DFT results

| compound | symmetry | method | result |
|---|---|---|---|
| zinc-blende ZnSe | F-43m | r²SCAN+rVV10 | cell volume (Z = 4) 179.5 Å³ |
| TlBaFe2Br8 | P1 | r²SCAN+U+rVV10 | unit cell volume (12 atoms) 416.2 Å³; volume per atom 34.68 Å³ |
| rock-salt strontium sulfide | Fm-3m | DFT-r2SCAN | unit cell volume 221.1 Å³; number of formula units Z 4 |
| Sr5SeS3Te | Cm | PET-MAD-S 1.6 (machine-learned potential) | unit-cell volume 602.8 Å³; number of formula units Z 2; volume per atom 30.14 Å³ |
| Si5Te6 | C2/m | DFT-PBEsol | conventional cell volume 535.7 Å³; number of atoms in the cell 22 |
| c-hafnium(IV) nitride | - | revPBE | conventional cell volume (Z = 4) 310.5 Å³ |
| Ti3NbC | C2/m | DFT-r2SCAN | unit cell volume 298.4 Å³; number of atoms in the cell 20 |
| Rh6Zn5As | Immm | DFT-r2SCAN | unit cell volume (Z = 2) 320.9 Å³ |
| Nb3Ru | Fm-3m | PET-OMAD-S (machine-learned potential) | volume of the unit cell (Z = 4) 260.2 Å³ |
| TaCoIrZn | F-43m | DFT-r2SCAN | unit cell volume (16 atoms) 225.4 Å³ |
| Sn2Ge2SeTe3 | Cm | DFT (LDA) | unit cell volume (16 atoms) 430.6 Å³ |
| Tl2CdSnS4 | I-42m | r²SCAN+rVV10 | cell volume V 405.4 Å³; number of atoms in the cell 16 |